When MgRhCu2 (#216) is calculated with DFT-r2SCAN, the interband imaginary permittivity ε″ at 3 eV is 10 and the interband imaginary permittivity ε″ at 5 eV is 7.5.